| Crystal | Space group | Functional | Remark | Result |
|---|---|---|---|---|
| GeO3H2 | No. 4 | r2SCAN+rVV10 | - | unit-cell volume (Z = 2) 90.84 Å³ |
| Al2Fe3Ti | No. 123 | r2SCAN meta-GGA | doubtful | unit cell volume (Z = 1) 73.34 Å³ |
| AlBeRh2 | No. 225 | r2SCAN meta-GGA | - | unit cell volume 191.4 Å³; number of atoms in the cell 16 |
| SnMg2SiP4 | No. 7 | r2SCAN+rVV10 | - | unit cell volume (32 atoms) 727.7 Å³; volume per atom 22.74 Å³ |
| Ge4S2SeTe | No. 25 | rev-vdW-DF2 | - | conventional cell volume 183.9 Å³; number of formula units Z 1; volume per atom 22.99 Å³ |
| AgAuBa2As2 | No. 38 | r2SCAN meta-GGA | - | cell volume V 332.2 Å³; number of atoms in the cell 12 |
| CaAl4O7 | C2/c | r2SCAN meta-GGA | - | unit cell volume (48 atoms) 593.3 Å³ |
| CuCNTe | No. 160 | r2SCAN meta-GGA | - | volume of the unit cell (hexagonal axes, 12 atoms) 279.2 Å³; volume per atom 23.27 Å³ |
| AlInS3 | No. 161 | r2SCAN meta-GGA | - | conventional cell volume (hexagonal axes, Z = 6) 584.9 Å³; volume per atom 19.50 Å³ |
| UK2Br6 | No. 225 | r2SCAN meta-GGA | - | conventional cell volume (36 atoms) 1299 Å³ |
| HfCs2Cl4Br2 | No. 139 | PET-OMAD-S (machine-learned potential) | - | unit-cell volume 577.9 Å³; number of formula units Z 2; volume per atom 32.11 Å³ |
| CoTaGe | No. 62 | r2SCAN meta-GGA | - | unit-cell volume (Z = 4) 165.2 Å³; volume per atom 13.77 Å³ |
| Sc3GaN | Pm-3m | r2SCAN meta-GGA | - | unit cell volume (Z = 1) 83.39 Å³; volume per atom 16.68 Å³ |
| Al2Ga3YN6 | No. 21 | DFT (PBEsol) | - | unit cell volume 288.1 Å³; number of formula units Z 2 |
| Ra2SiO4 | No. 164 | r2SCAN meta-GGA | - | unit cell volume (14 atoms) 256.6 Å³ |
| ZnHg2Cd3Te6 | No. 156 | PET-MAD-S 1.6 (machine-learned potential) | - | cell volume (Z = 1) 410.4 Å³; volume per atom 34.20 Å³ |
| Al3Pt2Sc | No. 191 | r2SCAN meta-GGA | - | volume of the conventional unit cell 99.48 Å³; number of formula units Z 1; volume per atom 16.58 Å³ |
| Ga4Fe | No. 229 | DFT (PBEsol) | doubtful | unit cell volume (10 atoms) 163.9 Å³ |
| Ti6Sn2O | P-3m1 | r2SCAN meta-GGA | - | unit cell volume (9 atoms) 144.7 Å³; volume per atom 16.08 Å³ |
| In4Y3 | No. 71 | r2SCAN meta-GGA | - | unit cell volume 371.0 Å³; number of formula units Z 2 |
| Ga4PAs3 | No. 121 | GFN1-xTB (tight binding) | - | unit cell volume 377.4 Å³; number of atoms in the cell 16 |
| Hf4BN3 | No. 221 | HSE06 hybrid DFT | - | unit cell volume (8 atoms) 96.75 Å³; volume per atom 12.09 Å³ |
| half-Heusler PtMgSb | No. 216 | MS1 | - | volume of the unit cell 246.7 Å³; number of formula units Z 4 |
| AuMgBa6 | No. 139 | r2SCAN meta-GGA | - | conventional cell volume 805.7 Å³; number of atoms in the cell 16 |